{"formula": "ordered Ba0.25Sr0.75F2", "sg": "Pm-3m", "case": "F(i)", "xc": "r2SCAN with HSE06 band edges", "donor ionization energy (1+/0) [eV]": 8.27, "acceptor ionization energy (0/1-) [eV]": 1.66, "(0/1-) CTL below the CBM [eV]": 6.96}
{"formula": "wakefieldite (yttrium vanadate)", "case": "N(O)", "xc": "r2SCAN with HSE06 band edges", "remark": "further charges may be stable", "(3+/2+) CTL below the CBM [eV]": 3.79, "(2+/0) CTL above the VBM [eV]": 1.72, "(2+/0) CTL below the CBM [eV]": 2.77, "acceptor ionization energy (0/1-) [eV]": 2.27, "(0/1-) CTL below the CBM [eV]": 2.22}
{"formula": "AlSnSbO6", "sg": "P-31c", "case": "N on O's site", "xc": "DFT-HSE06", "(3+/2+) CTL below the CBM [eV]": 3.35, "(2+/1+) CTL above the VBM [eV]": 1.23, "(2+/1+) CTL below the CBM [eV]": 2.33, "(1+/0) CTL above the VBM [eV]": 1.32, "donor ionization energy (1+/0) [eV]": 2.24}
{"formula": "BaZrN2", "sg": "P4/nmm", "case": "interstitial Zr", "xc": "r2SCAN with HSE06 band edges", "remark": "further charges may be stable", "donor ionization energy (1+/0) [eV]": 0.00}
{"formula": "AlB3Ba3O9", "sg": "R-3", "case": "N(O), 18f site at (0.03, 0.89, 0.13)", "xc": "r2SCAN with HSE06 band edges", "donor ionization energy (1+/0) [eV]": 5.79, "acceptor ionization energy (0/1-) [eV]": 2.71, "(0/1-) CTL below the CBM [eV]": 3.63}
{"formula": "sanbornite (barium disilicate)", "case": "Al(Si)", "xc": "r2SCAN with HSE06 band edges", "donor ionization energy (1+/0) [eV]": 6.51, "acceptor ionization energy (0/1-) [eV]": 1.68, "(0/1-) CTL below the CBM [eV]": 4.92}
{"formula": "ferroelectric orthorhombic hafnium(IV) oxide", "case": "Cu(i)", "xc": "r2SCAN with HSE06 band edges", "remark": "further charges may be stable", "(3+/2+) CTL below the CBM [eV]": 5.42, "(2+/1+) CTL above the VBM [eV]": 1.96, "(2+/1+) CTL below the CBM [eV]": 4.12, "(1+/1-) CTL above the VBM [eV]": 4.60, "(1+/1-) CTL below the CBM [eV]": 1.48}
{"formula": "zinc-blende GaAs", "sg": "F-43m", "case": "Sn on Ga's site", "expt.": "GaAs (zincblende, F-43m): defect level below the conduction band = 0.006 eV (for Sn, donor)", "xc": "DFT-HSE06", "remark": "further charges may be stable", "donor ionization energy (1+/0) [eV]": 0.00}